* tausonite (SrTiO3), pressure: 10 GPa: PBEsol static dielectric constant ε0 177.6 [expt.: SrTiO3 (perovskite, Pm-3m) at ambient pressure: static permittivity 300 (298 K)]